formula; symmetry; functional; result
CdSn3S4; R-3m; PBEsol; "cell volume V (hexagonal axes) 1092 Å³; number of formula units Z 6"
SrCuVO4(OH); P212121; r2SCAN+U; "cell volume V 428.0 Å³; number of atoms in the cell 36"
La3Cs3TeS5; Cm; PBEsol; "cell volume V (Z = 2) 794.8 Å³; volume per atom 33.12 Å³"
wurtzite cadmium sulfide; -; PBEsol; "cell volume V 99.29 Å³; number of formula units Z 2"
NiCaSi2; R-3m; TM; cell volume V (hexagonal axes, 12 atoms) 204.1 Å³
Al4Fe2O9; P-3c1; r2SCAN+U; "cell volume V 272.4 Å³; number of formula units Z 2"
LaCu2; P6/mmm; SCAN; "cell volume V (Z = 1) 61.14 Å³; volume per atom 20.38 Å³"
Ca2SrO3; Immm; PBEsol; "cell volume V 186.1 Å³; number of atoms in the cell 12"
MnSi3P5; P1; r²SCAN; cell volume V (Z = 1) 142.1 Å³
FeGa3; P42/mnm; r²SCAN; cell volume V (16 atoms) 248.5 Å³
VZrMoS6; P3m1; rev-vdW-DF2; cell volume V (9 atoms) 168.7 Å³
TiLi2K2Se4; C2/m; HSE06; "cell volume V 417.9 Å³; number of formula units Z 2"
ZrHf2Se6; P-31m; r2SCAN+D3(BJ)-ATM; "cell volume V 230.0 Å³; number of atoms in the cell 9"
Cu3AsS4; P-43m; r²SCAN; "cell volume V 145.8 Å³; number of formula units Z 1; volume per atom 18.22 Å³"
ZrHf3N4Se2; Cm; PET-OMat-S (machine-learned potential); "cell volume V 304.1 Å³; number of formula units Z 2; volume per atom 15.20 Å³"
AlHf3B8; P6/mmm; r²SCAN; cell volume V (Z = 1) 114.7 Å³
Ag2CdSiSe4; I-42m; r2SCAN+rVV10; cell volume V (16 atoms) 404.6 Å³
In4GaAs5; Imm2; PBEsol; "cell volume V 541.6 Å³; number of atoms in the cell 20"
Pd3Pt4Si; I4/mmm; r2SCAN+D3(BJ)-ATM+SOC; "cell volume V (Z = 2) 233.5 Å³; volume per atom 14.60 Å³"
Hf2RhAu; P4/mmm; PBEsol; "cell volume V 71.50 Å³; number of formula units Z 1"
GaNiLaSi; Cmcm; r²SCAN; "cell volume V (Z = 4) 301.8 Å³; volume per atom 18.86 Å³"
Ga5In2As5Sb2; R3m; optPBE-vdW; "cell volume V (hexagonal axes) 1159 Å³; number of formula units Z 3"
WTiSTe3; Cm; rVV10; cell volume V (12 atoms) 304.4 Å³
Ga2MgTe4; R-3m; rVV10; "cell volume V (hexagonal axes) 672.9 Å³; number of formula units Z 3; volume per atom 32.04 Å³"
Pt4NiLa7; Cm; r²SCAN; "cell volume V 699.1 Å³; number of formula units Z 2"
CoFe3; R-3m; LDA; "cell volume V (hexagonal axes) 125.9 Å³; number of atoms in the cell 12"
Ga2ZnMg3Tm3; P-62m; r²SCAN; "cell volume V 193.9 Å³; number of formula units Z 1"
GaNaTe2; I-42d; PBEsol; cell volume V (Z = 4) 529.4 Å³
strontium cerate; P3m1; PBEsol; "cell volume V 75.18 Å³; number of formula units Z 1"
Sc4C2SSe; Amm2; r²SCAN; "cell volume V 253.7 Å³; number of formula units Z 2"
Ti3Te4; R-3; HISS; "cell volume V (hexagonal axes) 1171 Å³; number of formula units Z 6"
BiAgF4; I4_1/amd; r²SCAN; "cell volume V (24 atoms) 363.4 Å³; volume per atom 15.14 Å³"